Simulation summary

We ran r2SCAN with HSE06 band edges on Ho on Zn's site in Zn4Se3S (R3m) (site 3a at 0 0 0.74) (remark: 4f levels left out) and found that its transition level ε(+/0) measured from the VBM is 2.45 eV and its transition level ε(+/0) measured down from the CBM is 0.02 eV.

We ran DFT-r2SCAN on La6NiRh2 (P21/c) and found that its average QTAIM charge of La is 0.88 e, its average QTAIM charge of Ni is -1.47 e and its average QTAIM charge of Rh is -1.91 e.

We ran DFT-r2SCAN on the (012) facet of TiMoN2 (Pnma) and found that its surface formation energy is 1.9 J m-2.

When Lu6In2O (Fm-3m) is calculated with MACE-MPA-0 (machine-learned potential), the V/N is 24 A^3/atom.

When FePtCl6·6H2O (P-1) is calculated with DFT-HSE06, the calculated energy band gap is 1.6 eV.

When a Si atom occupying a C lattice site (Si_C) (5-fold site) in Ti2Al2Hf2C5 (R-3m) (on 1 of 15 sublattice sites) is calculated with GAM (remark: doubtful: it includes the strain energy of another functional's geometry), the substitutional energy is 0.3 eV.

When Ni4Zn8In (I4/mmm) is calculated with DFT-r2SCAN, the R at λ = 450 nm is 53 %, the R at λ = 550 nm is 54 %, the R at λ = 633 nm is 54 % and the R at λ = 650 nm is 54 %.

When CaNi2Al (Pmmn) is calculated with DFT-r2SCAN, the bare conduction-electron plasma energy Ep is 3.88 eV, the smallest eigenvalue of the unscreened plasma frequency tensor is 1.86 eV, the lowest plasmon energy is 6.05 eV, the plasmonic FOM (−Re ε/Im ε) at 633 nm is 0.36, the solar energy absorption of an opaque layer is 39 % and the VLT (10 nm film) is 32 %.